{"compound": "MnP-type NiSi", "space_group": "Pnma", "system": "wavelength: 633, thickness: 10", "method": "DFT-r2SCAN", "CIELAB yellow-blue coordinate b*": 4, "chroma C*": 5, "solar absorptivity of a planar surface [%]": 47, "visible light transmission (VLT) at 10 nm film thickness [%]": 22, "width of the energy window where the principal components of Re ε differ in sign [eV]": 0.00, "reflectivity difference ΔR between polarisations at λ = 633 nm [points]": 6}
{"compound": "Zr3O", "space_group": "R-3c", "system": "wavelength: 555, thickness: 200", "method": "DFT-PBEsol", "CIELAB yellow-blue coordinate b*": 4, "chroma C*": 4, "solar absorptivity of a planar surface [%]": 42, "visible light transmission (VLT) at 200 nm film thickness [%]": 0.00, "width of the energy window where the principal components of Re ε differ in sign [eV]": 0.00, "reflectivity difference ΔR between polarisations at λ = 555 nm [points]": 1}
{"compound": "Na2Au2Zn", "space_group": "I4/mmm", "system": "wavelength: 633, thickness: 10", "method": "DFT-PBEsol", "CIELAB yellow-blue coordinate b*": -7, "chroma C*": 17, "solar absorptivity of a planar surface [%]": 28, "visible light transmission (VLT) at 10 nm film thickness [%]": 89, "width of the energy window where the principal components of Re ε differ in sign [eV]": 1.37, "reflectivity difference ΔR between polarisations at λ = 633 nm [points]": 51}